Calculated properties

crystal	symmetry	case	method	remark	result
BaMg6Cd2	P4/mmm	-	r2SCAN	-	lightness in the CIE L*a*b* color space 88; color coordinate a* 1; b* -4; CIELAB chroma 4
Sn3Pd2RhYLa2	Amm2	-	r2SCAN	-	mean ε2 over 800–2500 nm (interband only, no Drude term) 20
Pd3MnO8	R-3m	T = 300 K	r2SCAN	-	third-order force as a percentage of the second-order force for classical thermal displacements 13; percentage contribution of four-phonon processes to the scattering of heat-carrying phonons 3; tunnelling contribution as a percentage of thermal conductivity 0.00
Cs2SeOF4	Cmcm	-	r2SCAN	-	energy separation between the two highest valence bands 0.00 eV
Hf2TiS6	P-31m	atomically thin sheet, 1-layer slab	PET-OMAD-S (machine-learned potential)	doubtful: it includes the strain energy of another functional's geometry	heat of formation -1.49 eV atom⁻¹
Ir3Ti2Hf	P4/mmm	-	r2SCAN	-	ηQ(Hf) 0.00; Vzz(Ti) 0.96 ×10²¹ V/m²; ηQ(Ti) 0.00
VTlO3	Pbcm	-	HSE06	-	calculated direct band gap 4.08 eV
Ti2ZrHfP2	I4mm	-	HSE12s	-	calculated band gap Eg 0.00 eV
Ir2NbZrSr	I-4m2	-	r2SCAN	-	G-modulus 45.4 GPa; elastic modulus (E) 122 GPa; Poisson coefficient 0.35; mass per unit volume 9.86 g cm⁻³; bulk modulus 131 GPa; elastic anisotropy (universal index) 0.24
Cu2SiTe4	P-42m	-	r2SCAN+rVV10	-	average Bader volume of Cu 16.2 Å^3; average Bader volume of Si 16.6 Å^3; average Bader volume of Te 35.1 Å^3
LaNiAg2	Cmcm	-	r2SCAN	-	Vzz(La) 4.64 ×10²¹ V/m²; ηQ(La) 0.59; unsigned quadrupole coupling constant (QCC) of La 23.1 MHz; maximum lanthanum nuclear quadrupole resonance (NQR) frequency 4.77 MHz; Vzz(Ni) 8.05 ×10²¹ V/m²; ηQ(Ni) 0.01
beta-Mg3As2	P-3m1	-	r2SCAN	-	Mg-projected ⟨ωph⟩ 215 cm^-1; As-projected ⟨ωph⟩ 146 cm^-1
C17H17N3O4	P1	-	r2SCAN+rVV10	-	C 2p electron count per atom (filled states) 2.7; barycentre of the filled part of the C 2p band referenced to the valence band edge Ev -5.01 eV; H 1s electron count per atom (filled states) 0.6; barycentre of the filled part of the H 1s band referenced to the valence band edge Ev -6.28 eV; O 2p electron count per atom (filled states) 4.6; barycentre of the filled part of the O 2p band referenced to the valence band edge Ev -3.73 eV
Sr3PtZn	P21/m	-	r2SCAN	-	ε1 at 633 nm -4.9; Im(ε) at 633 nm 7.7
HfLaB4	P6/mmm	-	r2SCAN	-	cell volume per atom 11.7 Å^3/atom
CaPt2Si2	P4/nmm	-	r2SCAN	-	shortest Pt–Si distance 2.41 Å; shortest Ca–Pt distance 3.18 Å
AuCaF6	P-1	-	r2SCAN	-	mean local plus induced spin moment per Au atom 1 μB
VPd3Te8	C2/m	-	r2SCAN+rVV10	-	Fermi-level density of states 0.47 per eV per atom
SnSi5N8	Pm	neutral Si vacancy (V_Si) (site 2 of 5), 28-atom cell, chemical potentials of the pure elements	LDA	doubtful: it includes the strain energy of another functional's geometry	defect formation energy 7.49 eV
a-Sn–Ge–Se (12 at.% Sn, 21 at.% Ge and 67 at.% Se)	-	-	r2SCAN+rVV10	a learned potential made the glass	phonon heat capacity Cv(100 K) in the harmonic approximation 0.209 J g⁻¹ K⁻¹; phonon heat capacity Cv(150 K) in the harmonic approximation 0.250 J g⁻¹ K⁻¹; phonon heat capacity Cv(200 K) in the harmonic approximation 0.270 J g⁻¹ K⁻¹; phonon heat capacity Cv(250 K) in the harmonic approximation 0.280 J g⁻¹ K⁻¹; phonon heat capacity Cv(300 K) in the harmonic approximation 0.287 J g⁻¹ K⁻¹; phonon heat capacity Cv(400 K) in the harmonic approximation 0.293 J g⁻¹ K⁻¹
Li2Ti6O13	C2/m	Cl on O's site, site 4i at 0.16 0 0.9	HSE06	further charges may be stable	charge-state transition level (0/+1) referenced to the VBM 3.88 eV; donor ionization energy (0/+1) 0.75 eV
Pd4Zr3Hf	Pm	-	r2SCAN	-	energy width ΔE of the hyperbolic window 0.00 eV; mean ε2 over 800–2500 nm (interband only, no Drude term) 39
gamma-TiAl	P4/mmm	(100) surface	r2SCAN	-	work function Φ 4.40 eV
C20H40CuN6O8	P-1	-	r2SCAN+rVV10	-	depth of the opposite-spin VBM below the overall VBM 0.23 eV; opposite-spin CBM relative to the overall CBM 0.80 eV